Calculated properties

AgScTe<sub>2</sub> [R3m] | GGA-PBEsol | cell volume V (hexagonal axes) 336.7 Å³ | number of formula units Z 3
Ga<sub>2</sub>SrBaSi<sub>2</sub> [P6<sub>3</sub>/mmc] | r²SCAN | volume of the conventional unit cell (12 atoms) 303.2 Å³
NbWMo3 [I4mm] | PET-OMat-S (machine-learned potential) | unit-cell volume (Z = 2) 163.3 Å³
MnFe2Pt2Co5 [P4/mmm] | GGA-PBEsol | cell volume 117.1 Å³ | number of formula units Z 1
Zn<sub>6</sub>TiY<sub>5</sub> [Immm] | GGA-PBEsol | conventional cell volume 491.1 Å³ | number of formula units Z 2
PbGe [P6<sub>3</sub>mc] | PW91 | unit cell volume 134.6 Å³ | number of atoms in the cell 4 | volume per atom 33.66 Å³
Co<sub>2</sub>NiSiGe [P3m1] | PET-OMat-S (machine-learned potential) | unit-cell volume (Z = 1) 61.90 Å³ | volume per atom 12.38 Å³
Ni<sub>4</sub>CoSi<sub>10</sub> [Immm] | GGA-PBE | cell volume V 397.3 Å³ | number of atoms in the cell 30
Mg2ZnAs2 [P3m1] | DFT-LDA | unit cell volume (Z = 1) 97.11 Å³
Pd<sub>3</sub>Pt [R-3m] | GGA-PBEsol | conventional cell volume (hexagonal axes) 175.6 Å³ | number of formula units Z 3
In₂AlGaAs₂Sb₂ [Pm] | PET-MAD-S 1.6 (machine-learned potential) | unit cell volume 230.2 Å³ | number of formula units Z 1
HfMo2O8 [Pmn21] | r²SCAN | conventional cell volume (Z = 2) 391.6 Å³
Pa<sub>3</sub>Ba<sub>2</sub>Cs<sub>3</sub>O<sub>11</sub> [P4/mmm] | r²SCAN | cell volume V (19 atoms) 364.2 Å³
Al<sub>5</sub>GaNAs<sub>5</sub> [P3m1] | GFN1-xTB (tight binding) | unit cell volume (12 atoms) 243.9 Å³
GaNi<sub>3</sub>La<sub>2</sub> [P6<sub>3</sub>/mmc] | r²SCAN | unit cell volume 243.0 Å³ | number of atoms in the cell 12
Ni<sub>3</sub>SrGe<sub>2</sub> [P6<sub>3</sub>/mmc] | r²SCAN | unit cell volume 198.8 Å³ | number of formula units Z 2
V<sub>2</sub>Hf<sub>2</sub>CN<sub>3</sub> [Cmmm] | HSE | unit cell volume (Z = 2) 167.3 Å³ | volume per atom 10.45 Å³
MnGa4 [Im-3m] | PET-OMat-S (machine-learned potential) | unit-cell volume (Z = 2) 176.6 Å³
Zn<sub>4</sub>CdSe<sub>5</sub> [Cm] | PET-OMAD-S (machine-learned potential) | unit cell volume 469.3 Å³ | number of formula units Z 2
ScGa2AlO6 [Cm] | MACE-MPA-0+D3(BJ) (machine-learned potential) | unit-cell volume 206.5 Å³ | number of formula units Z 2
Sn<sub>3</sub>Al<sub>7</sub> [C2/m] | HSEsol | volume of the conventional unit cell 389.2 Å³ | number of formula units Z 2
Au3Tl2InO6 [C2/m] | MACE-MPA-0 (machine-learned potential) | unit cell volume (24 atoms) 397.1 Å³ | volume per atom 16.55 Å³
Y<sub>5</sub>Gd<sub>3</sub>O<sub>12</sub> [R-3] | r²SCAN | cell volume (hexagonal axes) 1828 Å³ | number of formula units Z 6
Zr4MgSn [I422] | GGA-PBEsol | conventional cell volume (12 atoms) 263.5 Å³ | volume per atom 21.96 Å³
CrBaO<sub>3</sub> [P6<sub>3</sub>/mmc] | r2SCAN+U | unit cell volume 137.2 Å³ | number of atoms in the cell 10
SnBaS<sub>2</sub> [P2<sub>1</sub>/c] | B3LYP | cell volume V 518.6 Å³ | number of formula units Z 4
Au2CdAt4 [I-42m] | r2SCAN+rVV10 | unit-cell volume 532.0 Å³ | number of atoms in the cell 14
MnSi<sub>2</sub> [I4/mcm] | PET-OMat-S (machine-learned potential) | volume of the conventional unit cell (12 atoms) 151.7 Å³
Zn6Se2STe3 [P31m] | Stillinger-Weber (force field) | volume of the unit cell (Z = 1) 302.1 Å³
BiErK<sub>2</sub>Se<sub>4</sub> [P2/m] | r2SCAN+rVV10 | volume of the unit cell 231.6 Å³ | number of atoms in the cell 8
Pt<sub>6</sub>HfSc [R-3m] | r²SCAN | unit cell volume (hexagonal axes) 763.2 Å³ | number of formula units Z 6
VW3 [Fm-3m] | r²SCAN | cell volume V (Z = 4) 243.5 Å³ | volume per atom 15.22 Å³